Calculated properties

Task: estimate the DFT-r2SCAN result for Ca3P4Si2 (space group P2_1/c).
Answer: vibrational free energy (50 K) 46 meV/atom, vibrational free energy (100 K) 44 meV/atom, vibrational free energy (200 K) 32 meV/atom, vibrational free energy (298 K) 11 meV/atom, vibrational free energy (600 K) -95 meV/atom and vibrational free energy (1000 K) -294 meV/atom